rhombohedral Al4C3 (R-3m) | PET-OMAD-S (machine-learned potential) | lowest optical-branch frequency at the BZ center (negative for an imaginary mode) 158.7 1/cm | average linear CTE at 300 K 5.689 ×10⁻⁶ K⁻¹ | linear thermal expansion coefficient perpendicular to the c axis at 300 K 5.566 ×10⁻⁶ K⁻¹ | linear thermal expansion coefficient parallel to the c axis at 300 K 5.934 ×10⁻⁶ K⁻¹ | mean Gruneisen parameter ⟨γ⟩ (300 K) 1.134 | isobaric heat capacity at 300 K 118.37 J/(mol K) [experiment: heat capacity = 117 J/(mol K) (298 K)]
antiperovskite Ca3NBi (Pm-3m) | PET-OMAD-S (machine-learned potential) | lowest optical-branch frequency at the BZ center (negative for an imaginary mode) 100.3 1/cm | average linear CTE at 300 K 15.43 ×10⁻⁶ K⁻¹ | mean Gruneisen parameter ⟨γ⟩ (300 K) 1.598 | isobaric heat capacity at 300 K 116.65 J/(mol K) | entropy at 298.15 K 161.00 J/(mol K)
fluorite-type AuIn2 | PET-OMAD-S (machine-learned potential) | lowest optical-branch frequency at the BZ center (negative for an imaginary mode) 115.2 1/cm | average linear CTE at 300 K 20.75 ×10⁻⁶ K⁻¹ | mean Gruneisen parameter ⟨γ⟩ (300 K) 2.414 | isobaric heat capacity at 300 K 76.71 J/(mol K) | entropy at 298.15 K 143.43 J/(mol K)
PdS (palladium monosulfide) (P4_2/mmc) | GGA-PBEsol | lowest optical-branch frequency at the BZ center (negative for an imaginary mode) 110.7 1/cm | average linear CTE at 300 K 3.601 ×10⁻⁶ K⁻¹ | linear thermal expansion coefficient perpendicular to the c axis at 300 K 2.161 ×10⁻⁶ K⁻¹ | linear thermal expansion coefficient parallel to the c axis at 300 K 6.482 ×10⁻⁶ K⁻¹ | mean Gruneisen parameter ⟨γ⟩ (300 K) 0.581 | isobaric heat capacity at 300 K 43.84 J/(mol K) [experiment: PdS (P42/m): heat capacity = 10.374 cal/(mol K) (298 K)]